VRu (space group Imma)
functional: DFT (r2SCAN)
unit cell volume (Z = 4): 106.8 Å³

tetragonal ordered CaMgSi₀.₇₅Ge₀.₂₅ (space group No. 107)
functional: DFT-PBEsol
unit cell volume (24 atoms): 550.1 Å³

cubic CoMn₃N (space group No. 221)
functional: DFT (r2SCAN)
unit cell volume (5 atoms): 60.25 Å³

CsGaS₂-mC16
functional: DFT-PBE
unit cell volume (Z = 4): 530.3 Å³

tetragonal SiTaZr (space group No. 129)
functional: r2SCAN+SOC
unit cell volume: 108.8 Å³
number of formula units Z: 2

Mg2Sc2Au2AgZn (space group P-4m2)
functional: DFT-PBEsol
unit cell volume (8 atoms): 142.7 Å³
volume per atom: 17.84 Å³

hexagonal MoN₃W₂ (space group No. 187)
functional: MACE-MPA-0 (machine-learned potential)
unit cell volume: 59.28 Å³
number of formula units Z: 1
volume per atom: 9.880 Å³

monoclinic CuSTeY (space group No. 14)
functional: hybrid DFT (HSE06)
unit cell volume (16 atoms): 346.1 Å³
volume per atom: 21.63 Å³

orthorhombic InScY₂Zn₈ (space group No. 25)
functional: vdW-DF-C09
unit cell volume (12 atoms): 212.8 Å³

monoclinic Ag₂WO₄ (silver tungsten oxide) (space group No. 8)
functional: hybrid DFT (HSE06)
unit cell volume: 202.9 Å³
number of formula units Z: 2

monoclinic CoGa₂Se₃ (space group No. 12)
functional: r2SCAN+rVV10
unit cell volume: 516.0 Å³
number of atoms in the cell: 24

orthorhombic B₄FeMg (space group No. 55)
functional: DFT (r2SCAN)
unit cell volume: 202.8 Å³
number of formula units Z: 4

cubic In₃Rh₄Sc (space group No. 229)
functional: DFT (r2SCAN)
unit cell volume (Z = 2): 262.2 Å³

orthorhombic CNRb (space group No. 44)
functional: r2SCAN+rVV10
unit cell volume: 153.2 Å³
number of atoms in the cell: 6

CaCu6Ge2 (space group P4/mmm)
functional: DFT (r2SCAN)
unit cell volume (9 atoms): 132.5 Å³

hexagonal B₄Mg₃ (space group No. 191)
functional: DFT (r2SCAN)
unit cell volume (Z = 1): 80.92 Å³

trigonal BRe₆W₂ (space group No. 164)
functional: DFT (r2SCAN)
unit cell volume: 126.9 Å³
number of atoms in the cell: 9
volume per atom: 14.10 Å³

cubic BCu₆Ti₂ (space group No. 225)
functional: BEEF-vdW
unit cell volume (36 atoms): 462.2 Å³

trigonal Ge₄Si₃Zr (space group No. 156)
functional: SCAN
unit cell volume (8 atoms): 184.5 Å³

rhombohedral BP₄Sc₃ (space group No. 160)
functional: PET-MAD-S 1.6 (machine-learned potential)
unit cell volume (hexagonal axes): 532.4 Å³
number of formula units Z: 3

tetragonal BiCuIn (space group No. 107)
functional: DFT (LDA)
unit cell volume: 130.2 Å³
number of formula units Z: 2

LuTiO2S (space group P4/mmm)
functional: MACE-MPA-0 (machine-learned potential)
unit cell volume: 71.61 Å³
number of atoms in the cell: 5

hcp Zn (space group P63/mmc)
functional: DFT-PBEsol
unit cell volume: 28.29 Å³
number of atoms in the cell: 2

trigonal AsAuLa (space group No. 156)
functional: PET-OMAD-S (machine-learned potential)
unit cell volume (Z = 1): 69.93 Å³